Simulation summary

- AlGaN₂(101̄0) covered by nickel diarsenide: DFT (r2SCAN) interface energy 2.19 J/m2
- beryllium telluride (001) covered by dysprosium: DFT (r2SCAN) interface energy -1.38 J/m2
- silicon(001) covered by Sc₃Si₅, with segregated In: DFT (r2SCAN) interface energy 0.95 J/m2
- 3C-SiC(001) covered by diruthenium phosphide: DFT (r2SCAN) interface energy 1.18 J/m2
- H-terminated diamond(110) covered by ScRh: DFT (r2SCAN) interface energy 0.97 J/m2
- Pd on GaP(110): DFT (r2SCAN) interface energy -1.73 J/m2
- H-terminated diamond(111) covered by MgPd: DFT (r2SCAN) interface energy 0.18 J/m2
- cadmium sulfide (0001) covered by RhSn₂: DFT (r2SCAN) interface energy 0.82 J/m2
- zinc sulfide (001) covered by tantalum diboride: DFT (r2SCAN) interface energy 0.86 J/m2
- germanium(110) covered by Ti₂AlN: DFT (r2SCAN) interface energy -0.49 J/m2
- β-Ga₂O₃(001) covered by platinum: DFT (r2SCAN) interface energy 1.94 J/m2
- gallium antimonide (001) covered by NbRh₃: DFT (r2SCAN) interface energy 0.31 J/m2
- silicon(111) covered by tantalum disilicide, with segregated Ti: DFT (r2SCAN) interface energy 1.27 J/m2
- VIr on β-Ga2O3(010): DFT (r2SCAN) interface energy 1.79 J/m2
- cadmium telluride (001) covered by Sc₃Si₅: DFT (r2SCAN) interface energy -0.29 J/m2
- cadmium selenide (0001) covered by dimolybdenum nitride: DFT (r2SCAN) interface energy 1.16 J/m2